Computed values

[PET-OMAD-S+D3(BJ) (machine-learned potential)] ordered Ge0.5Si0.5C [#160], (0001) biaxial strain, ε = +2%: E_strain = 14.21 meV/atom, mean in-plane stress σ∥ (positive = tensile) = 9.465 GPa
[SevenNet-0 (machine-learned potential)] Hf-Pd compound Hf2Pd [#139], (001) in-plane biaxial strain of +1%, no out-of-plane cell relaxation: E_strain = 3.615 meV/atom, mean in-plane stress σ∥ (positive = tensile) = 2.886 GPa
[PBE] scandium gold germanide ScAuGe [#186], (0001) biaxial strain, ε = -1%: E_strain = 3.031 meV/atom, mean in-plane stress σ∥ (positive = tensile) = -2.520 GPa
[optB88-vdW] AlBAs2 [#115], +1% strain along [100], no Poisson relaxation: E_strain = 0.987 meV/atom, σ (uniaxial, tension positive) = 1.670 GPa
[PBEsol] wurtzite ZnO [P63mc], -1.5% biaxial strain in the (0001) plane, other dimensions held: E_strain = 7.024 meV/atom, mean in-plane stress σ∥ (positive = tensile) = -5.162 GPa
[GFN1-xTB (tight binding)] fcc Ir [Fm-3m], +5.4% shear strain between [001] and [110]: E_strain = 18.90 meV/atom, stress in shear = 6.643 GPa
[PBEsol] lithium zinc telluride Li2Zn3Te4 [#215], (111) biaxial strain, ε = +1.6%: E_strain = 2.847 meV/atom, mean in-plane stress σ∥ (positive = tensile) = 1.102 GPa
[PBEsol] B3N2As [#119], uniaxial strain ∥ [100]: -1%: E_strain = 1.428 meV/atom, σ (uniaxial, tension positive) = -5.448 GPa
[SevenNet-0 (machine-learned potential)] magnesium lanthanum oxide MgLa2O4 [#139], uniaxial strain ∥ [110]: +0.8%: E_strain = 0.403 meV/atom, σ (uniaxial, tension positive) = 1.161 GPa
[PET-OMAD-S+D3(BJ) (machine-learned potential)] zirconium platinum sulfide ZrPtS4 [#10], uniaxial strain ∥ [010]: -1%: E_strain = 0.727 meV/atom, σ (uniaxial, tension positive) = -1.327 GPa
[PBE] ordered Hf0.5Zr0.5O2 [#7], (001) biaxial strain, ε = -3%: E_strain = 26.93 meV/atom, mean in-plane stress σ∥ (positive = tensile) = -12.09 GPa
[revPBE] BaSrTi2O6 [P4/mmm], -1.2% biaxial strain in the (100) plane: E_strain = 3.721 meV/atom, mean in-plane stress σ∥ (positive = tensile) = -4.004 GPa
[rSCAN] wurtzite BP [P63mc], -2.4% biaxial strain in the (11-20) plane: E_strain = 20.78 meV/atom, mean in-plane stress σ∥ (positive = tensile) = -12.33 GPa
[SevenNet-l3i5 (machine-learned potential)] copper iron vanadium oxide CuFeV2O7 [#5], (010) biaxial strain, ε = +0.8%: E_strain = 0.610 meV/atom, mean in-plane stress σ∥ (positive = tensile) = 0.991 GPa
[GFN1-xTB (tight binding)] SiGe [P-3m1], +1.6% biaxial strain in the (11-20) plane: E_strain = 5.449 meV/atom, mean in-plane stress σ∥ (positive = tensile) = 2.345 GPa
[SevenNet-l3i5 (machine-learned potential)] Ge3C [#10], (001) biaxial strain, ε = +2.4%: E_strain = 1.422 meV/atom, mean in-plane stress σ∥ (positive = tensile) = 0.608 GPa